Crystal	Space group	System	Theory	Remark	Result
3R-ZrCl$_2$	-	T = 600 K	r2SCAN+rVV10	-	median free path (heat carriers) 30 nm; median speed (heat carriers) 3.2 km/s; median lifetime (heat carriers) 8.2 ps
BaBi$_2$O$_4$	C2/m	oxygen interstitial	DFT-HSE06	further charges may be stable	transition level above valence band (0/-1) 2.06 eV; transition level below conduction band (0/-1) 1.66 eV; transition level above valence band (-1/-2) 2.12 eV; transition level below conduction band (-1/-2) 1.60 eV
MgInAlS$_4$	I$\bar{4}$	-	DFT-r2SCAN	-	electron effective mass 0.32 m_e
GeSiTe$_3$	P$\bar{3}$1m	T = 600 K	r2SCAN+rVV10	-	frequency below which heat is carried (50%) 33 cm-1; frequency below which heat is carried (90%) 71 cm-1